DFT results

At the DFT-r2SCAN level, K₂PtO₂ (Immm) shows a net magnetic moment per formula unit of 0.00 μB.
According to r2SCAN+rVV10, ErCu2ScTe4 (P2/m) (remark: 4f moments left out) has a magnetic moment of 0.00 μB/formula unit.
At the DFT-r2SCAN level, Mn₄Zn₃Ga₂ (I4/mmm) shows a total magnetic moment of 0.00 μB/formula unit.
According to DFT-r2SCAN, Ca₂Tb₃GeSi₂ (Cmcm) (remark: 4f moments left out) has a total magnetic moment of 0.89 μB per formula unit.
According to DFT-r2SCAN, Li₂ZnGeSe₄ (I4̄) has a total magnetic moment of 0.00 μB per formula unit.
At the DFT-HSE06 level, Co₂NiIn₂ (R3m) (remark: another spin order may be lower) shows a magnetic moment of 4.11 μB/formula unit.
At the DFT-HSE06 level, schafarzikite-type zinc antimonite shows a total magnetic moment per formula unit of 0.00 μB.
At the HISS level, Fe2P2O7 (P21/c) (remark: other calculations of this phase find no net moment) shows a total spin moment per formula unit of 8.00 μB.